Simulation summary

Crystal; Space group; System; Theory; Remark; Result
thulium pentaphosphide (TmP₅); P2₁/m; mobile electrons; r2SCAN+SOC; The undoped crystal's own electrons and holes change the coefficient by 10 μV/K or more up to 10¹⁹ per cm³ at 600 K and up to 10¹⁹ at 900 K, and the second set's often at heavier doping and lower temperature too. Those values hang on the gap, and on giving electrons and holes the same relaxation time. r2SCAN usually makes a gap too narrow. In the DFT code and without spin-orbit coupling, HSE06 gives these bands a gap of 0.69 eV; "Seebeck coefficient at 600 K and a carrier concentration of 1e+18 cm⁻³ -198 μV/K; Seebeck coefficient at 600 K and a carrier concentration of 1e+19 cm⁻³ -302 μV/K; Seebeck coefficient at 600 K and a carrier concentration of 1e+20 cm⁻³ -140 μV/K; Seebeck coefficient at 600 K and a carrier concentration of 1e+21 cm⁻³ -42 μV/K"
Ca₄ZnO₅; I4; -; GW (G₀W₀@r2SCAN); -; calculated energy gap 5.5 eV
IrRh2Zn; I-4m2; -; GGA-PBEsol; -; "lowest ω_opt(Γ) (< 0 if imaginary) 161.0 1/cm; ρ_ph(300 K) in the ab plane 9.277 μΩ·cm; c-axis electron-phonon resistivity at 300 K 19.29 μΩ·cm; electron-phonon coupling parameter 0.218; electron MFP at 300 K 9.880 nm"
NbW₃S₄Se₄; P-6m2; -; HSE06+D3(BJ); doubtful: it includes the strain energy of another functional's geometry; formation energy per atom -0.8 eV atom⁻¹
C₁₆H₁₉BrO₃S; P-1; -; r2SCAN+rVV10 shifted to the HSE06 gap; -; "static refractive index n(0) 1.76; electronic dielectric constant 3.09; index of refraction at 589 nm 1.80; long-wavelength birefringence 0.288; 589 nm birefringence 0.331; Abbe number (ν_d) 26"
Ca2Mn(BO3)2; C2/m; -; r2SCAN+U; -; electron effective mass 0.83 m_0
L10 NbIr(101)/cubic La(111); -; -; r2SCAN+rVV10; -; "W_sep 3.17 J/m^2; minimum distance across the interface d_min 2.64 Å; work function of NbIr minus that of La 1.02 eV"
SrCaS₂; R-3m; -; SOGGA11-X; -; calculated energy gap 5.3 eV